PET-OMat-S (machine-learned potential) gives rock-salt YS in Fm-3m a cell volume of 168.8 Å³, a number of formula units Z of 4 and a volume per atom of 21.10 Å³. RPBE predicts that Heusler Co2FeSi has a unit cell volume (Z = 4) of 182.6 Å³. HSEsol gives Ge2SnS2Se in Cm a cell volume V (Z = 2) of 264.7 Å³. r²SCAN+U gives Be3Mn4Si3O12S in P-43n a unit cell volume (Z = 2) of 570.9 Å³. r²SCAN gives TaWCu2 in Pm, no. 6 a volume of the conventional unit cell (Z = 1) of 56.86 Å³. r²SCAN+rVV10 gives MoSn3S7Te in P3m1, no. 156 a cell volume V (12 atoms) of 273.6 Å³ and a volume per atom of 22.80 Å³. r²SCAN predicts that cubic lutetium dihydride has a unit-cell volume of 125.3 Å³, a number of formula units Z of 4 and a volume per atom of 10.44 Å³. HSE predicts that K2ZnSiS4 in C2/c has a volume of the conventional unit cell of 859.8 Å³, a number of formula units Z of 4 and a volume per atom of 26.87 Å³. PET-OMAD-S (machine-learned potential) predicts that CdSnPSb in I2_12_12_1, no. 24 has a cell volume of 467.8 Å³ and a number of formula units Z of 4. HSE06+D3 predicts that C7H5N3O6 in P-1 has a cell volume V of 439.3 Å³ and a number of atoms in the cell of 42. r²SCAN gives SnGeSi2O8 in Cmm2, no. 35 a cell volume V of 220.2 Å³, a number of formula units Z of 2 and a volume per atom of 9.174 Å³. DFT-LDA predicts that SnGe6C in P3m1 has a unit-cell volume (8 atoms) of 166.3 Å³. r²SCAN+rVV10 gives La2YF3At6 in Cm, no. 8 a cell volume V of 760.4 Å³, a number of atoms in the cell of 24 and a volume per atom of 31.68 Å³. r²SCAN predicts that TiAu5Zn4 in P4/mmm, no. 123 has a unit cell volume (10 atoms) of 159.3 Å³. r²SCAN gives Tm6Ni2Ga in Immm, no. 71 a unit cell volume of 827.3 Å³ and a number of atoms in the cell of 36. GGA-PBEsol predicts that elpasolite caesium silver bismuth bromide has a conventional cell volume (40 atoms) of 1400 Å³ and a volume per atom of 35.01 Å³. BLYP predicts that Cu2CdSnBi2 in P-4m2, no. 115 has a unit cell volume of 154.6 Å³ and a number of atoms in the cell of 6. rVV10 gives ZrMo2Te6 in P-31m a unit-cell volume of 251.0 Å³ and a number of formula units Z of 1. PET-OMAD-S (machine-learned potential) predicts that CaGe2 (calcium digermanide) in P-3m1, no. 164 has a volume of the unit cell of 67.41 Å³ and a number of formula units Z of 1. TM gives LiYRhSb in F-43m a cell volume V of 284.0 Å³, a number of atoms in the cell of 16 and a volume per atom of 17.75 Å³. r²SCAN gives In2PN in P3m1, no. 156 a cell volume (Z = 1) of 81.53 Å³ and a volume per atom of 20.38 Å³. OFR2 gives Sc2Zn3Ge in R-3m, no. 166 a unit-cell volume (hexagonal axes, 18 atoms) of 295.2 Å³. HSE gives In3AlP2As2 in P3m1, no. 156 a conventional cell volume of 204.6 Å³ and a number of formula units Z of 1. r²SCAN gives PaIrPO in P4/nmm, no. 129 a unit-cell volume (Z = 2) of 119.4 Å³.